DFT results

With r2SCAN-L, we obtain for Ti4WRu3 (I4/mmm) a volume of the conventional unit cell of 238.7 Å³ and a number of atoms in the cell of 16.

With hybrid DFT (HSE06), we obtain for tetragonal TlAlTe2 (I4/mcm) a volume of the conventional unit cell (16 atoms) of 509.3 Å³.

With DFT (PBEsol), we obtain for GaBi (R-3m) a volume of the conventional unit cell (hexagonal axes, Z = 3) of 152.7 Å³.

Calculations on rhombohedral SbN9 (R-3) with r2SCAN+D3(BJ) yield a volume of the conventional unit cell (hexagonal axes) of 854.9 Å³ and a number of formula units Z of 6.

With DFT (PBE), we obtain for ilmenite-type LiTaO3 a volume of the conventional unit cell (hexagonal axes, Z = 6) of 346.9 Å³ and a volume per atom of 11.56 Å³.

Calculations on NaHF2 (I4/mcm) with hybrid DFT (HSE06) yield a volume of the conventional unit cell (16 atoms) of 159.2 Å³ and a volume per atom of 9.950 Å³.

Calculations on triclinic Sr2P2TeO9 (P-1) with DFT (r2SCAN) yield a volume of the conventional unit cell of 388.1 Å³, a number of atoms in the cell of 28 and a volume per atom of 13.86 Å³.

Calculations on tetragonal Pt2MnAl (P4/mmm) with DFT (r2SCAN) yield a volume of the conventional unit cell of 58.00 Å³, a number of atoms in the cell of 4 and a volume per atom of 14.50 Å³.

With r2SCAN+rVV10, we obtain for monoclinic Na3RhF6 (P21/c) a volume of the conventional unit cell of 245.0 Å³ and a number of formula units Z of 2.

With hybrid DFT (HSE06), we obtain for tetragonal CdBe4Te5 (I-4) a volume of the conventional unit cell (Z = 2) of 489.4 Å³.

Calculations on tetragonal TiRu8 (I4/mmm) with DFT (r2SCAN) yield a volume of the conventional unit cell of 249.7 Å³ and a number of atoms in the cell of 18.

Calculations on trigonal PdNiCuIn2 (P3m1) with DFT (PBEsol) yield a volume of the conventional unit cell of 82.89 Å³ and a number of formula units Z of 1.